Computed values

At the r2SCAN, with a core hole level, AlPO4 (space group Cmcm) (element: O) shows a mean O 1s binding energy with a core hole of 529.89 eV and a range of the O 1s binding energies over the sites of 0.77 eV.